DFT results

Y2PtAg (space group Amm2)
functional: r2SCAN meta-GGA
E_f: -0.85 eV per atom

MoPd9Ag2 (space group P4/mmm)
functional: r2SCAN meta-GGA
mean atomic volume: 15.3 Å^3/atom

ZnGaAsS (space group R3m), (11-20) surface
functional: r²SCAN+rVV10
surface IP: 5.54 eV

Sr2CaTi3O9 (space group Fmm2)
functional: r2SCAN meta-GGA
electron effective mass: 0.83 mₑ

Ba3Sn2 (space group P4_32_12), substitutional boron impurity at the tin site (B_Sn)
functional: r²SCAN with HSE06 band edges
charge-state transition level (+/0) referenced to the VBM: 0.34 eV
charge-state transition level (+/0) under the CBM: 0.41 eV
charge-state transition level (0/−) referenced to the VBM: 0.58 eV
charge-state transition level (0/−) under the CBM: 0.17 eV

MoNi14Cu (space group P4/mmm)
functional: r2SCAN meta-GGA
Mo 4d orbital occupancy per atom: 5.4
mean energy of the filled molybdenum 4d states measured from the Fermi level: -3.54 eV
Ni 3d orbital occupancy per atom: 8.8
mean energy of the filled nickel 3d states measured from the Fermi level: -2.22 eV
Cu 3d orbital occupancy per atom: 9.8
mean energy of the filled copper 3d states measured from the Fermi level: -2.79 eV

Pt(111) on CaZrO3(001) (orthorhombic perovskite structure)
functional: r²SCAN+rVV10 with HSE06 band edges
Ec − EF at the interface: 2.60 eV

LaO(O2) (space group Cmcm)
functional: r2SCAN meta-GGA
elastic modulus c44: 56.2 GPa
elastic modulus c55: 65.4 GPa
elastic modulus c66: 12.0 GPa

CsZnAlAs2 (space group Cmme)
functional: r²SCAN+rVV10 shifted to the HSE06 gap
theoretical absorption threshold measured from the band-gap energy: 0.90 eV
photon energy hν at the 10 per micron onset of direct absorption: 2.76 eV
589 nm absorption coefficient due to k-conserving transitions: 0.13 per μm
ideal solar cell efficiency η (thickness L = 0.5 μm, direct absorption): 9.8 %

Cs4BeBiSb (space group R3m), (10-11)-oriented surface
functional: r²SCAN+rVV10
specific surface energy: 0.21 J m⁻²

TaTi5 (space group P6/mmm)
functional: r²SCAN+rVV10
remark: doubtful: it includes the strain energy of another functional's geometry
E_f: 0.02 eV per atom

SrBi15Ti12O48 (space group P1)
functional: r²SCAN shifted to the HSE06 gap
long-wavelength limit of the optical refractive index n∞: 2.53
optical permittivity ε_opt: 6.38
index of refraction at 589 nm: 2.54
optical anisotropy Δn in the long-wavelength limit: 0.118
Δn at 589 nm: 0.136
photon energy hν at the 1 per micron onset of direct absorption: 0.89 eV

hafnium(III) nitride (space group P6_3/mmc)
functional: r2SCAN meta-GGA
density ρ: 13.79 g/cm^3
energy of cohesion: 7.50 eV per atom
N(EF): 0.22 per eV per atom
measured: HfN (cubic, Fm-3m): density = 13.94 g/cm³ (theoretical (X-ray) density), cohesive energy = 7.57 eV per atom (atomization energy from thermochemical data at 298 K)

Na3SmDy2S6 (space group C2/m)
functional: r²SCAN shifted to the HSE06 gap
long-wavelength limit of the optical refractive index n∞: 2.22
optical permittivity ε_opt: 4.93
index of refraction at 589 nm: 2.33
optical anisotropy Δn in the long-wavelength limit: 0.118
Δn at 589 nm: 0.146
constringence: 15

Tl3UPu2Te6 (space group C2/m)
functional: r²SCAN+rVV10
Tl 6s orbital occupancy per atom: 1.9
occupied Tl 6s band center relative to the valence band maximum: -5.21 eV
Tl 6p orbital occupancy per atom: 1.0
U 6d orbital occupancy per atom: 2.1
U 5f orbital occupancy per atom: 3.1
occupied U 5f band center relative to the valence band maximum: -0.30 eV

Ba5Sb2O2 (space group C2/m)
functional: r²SCAN+rVV10
O NQCC (absolute value): 0.516 MHz
O NQR frequency ν_NQR (highest line): 0.145 MHz

GaCrO3 (space group C2/c)
functional: r²SCAN+U
vibrational contribution to the free energy at 50 K: 77 meV atom⁻¹
vibrational contribution to the free energy at 100 K: 76 meV atom⁻¹
vibrational contribution to the free energy at 200 K: 70 meV atom⁻¹
vibrational contribution to the free energy at 298 K: 57 meV atom⁻¹
vibrational contribution to the free energy at 600 K: -15 meV atom⁻¹
vibrational contribution to the free energy at 1000 K: -165 meV atom⁻¹

Hf0.44Zr0.4Y0.16O1.92 glass
functional: r2SCAN meta-GGA
remark: a learned potential made the glass
DC dielectric constant: 20.6

Sr2(CN2)Cl2 (space group C2/m), substitutional lithium impurity at the strontium site (Li_Sr), under the most favorable growth conditions for the defect
functional: r²SCAN with HSE06 band edges
remark: further charges may be stable
midgap formation energy: 1.57 eV

arsenopyrite-type FeAsTe
functional: HSE06 hybrid DFT
theoretical electronic band gap: 1.55 eV

trigonal potassium germanium fluoride, substitutional oxygen impurity at the fluorine site (O_F), under the most favorable growth conditions for the defect
functional: r²SCAN with HSE06 band edges
formation energy in the 0 charge state with the Fermi level at the valence band maximum: 1.75 eV
formation energy in the -1 charge state with the Fermi level at the valence band maximum: 6.56 eV

Ti6Bi2As (space group P-62m)
functional: r2SCAN meta-GGA
E_f: -0.45 eV per atom

MgGa2SiN4 (space group I-42m)
functional: r2SCAN meta-GGA
Fröhlich polaron binding energy Ep (hole): 123 meV
electron Fröhlich polaron binding energy: 60 meV

BiMg9In15Sn7N32 (space group Cm)
functional: HSE06 hybrid DFT
theoretical minimum direct band gap: 1.45 eV
theoretical energy gap including spin-orbit interaction: 1.44 eV

titanium diphosphate (space group C2/c)
functional: HSE06 hybrid DFT
theoretical electronic band gap: 4.59 eV

Sc4MgHf2 (space group R-3m)
functional: r2SCAN meta-GGA
average partial charge on magnesium by Bader partitioning: 0.04 e
average partial charge on hafnium by Bader partitioning: -0.45 e

ZrFeNiSi2 (space group I-4m2)
functional: optPBE-vdW
E_f: -0.67 eV per atom

Ca5In2 (space group Ibam)
functional: r2SCAN meta-GGA
electric field gradient (EFG) Vzz at indium nuclei: -0.70 ×10²¹ V/m²
(Vxx − Vyy)/Vzz at the In site: 0.91
In NQCC (absolute value): 13.0 MHz
In NQR frequency ν_NQR (highest line): 2.01 MHz

Sc3TiTa4C8 (space group R-3m)
functional: r2SCAN meta-GGA
E_hull (compound itself excluded from the hull): 5 meV atom⁻¹

FeNiPt2 (space group P4/mmm)
functional: GGA-PBEsol
ħω_p (majority spin): 5.3 eV
N(EF) for majority spin: 0.19 per eV per atom
λ (majority spin): 0.13
majority-spin transport electron-phonon coupling constant: 0.12
Drude plasma energy ħω_p in the minority-spin channel: 3.0 eV
minority-spin density of states at the Fermi level: 0.68 per eV per atom

Sc2PBi (space group P6_3/mmc), substitutional antimony impurity at the bismuth site (Sb_Bi), 1 out of 8
functional: GGA-PBEsol
substitutional energy: -0.40 eV

Co3Ir (space group P6_3/mmc)
functional: r2SCAN meta-GGA
elastic modulus c11: 369 GPa
elastic modulus c12: 227 GPa
elastic modulus c13: 148 GPa
elastic modulus c33: 437 GPa
elastic modulus c44: 81.1 GPa